When C in Fd-3m (at 4 GPa) is calculated with GGA-PBE, the average linear CTE at 300 K is 1.038 ppm/K, the mode-averaged Grüneisen parameter at T = 300 K is 0.757, the isobaric heat capacity at 300 K is 6.272 J/(mol K) and the 298.15 K entropy is 2.376 J/(mol K). As measured, C (diamond, Fd-3m) at ambient pressure has a linear thermal expansion coefficient of 1 10⁻⁶/K (below 500 C), a Grüneisen parameter of 1.1 (derived from expansion, compressibility and heat capacity), a heat capacity of 6.113 J/(mol K) (298 K) and a standard entropy of 2.4 J/(mol K) (298 K).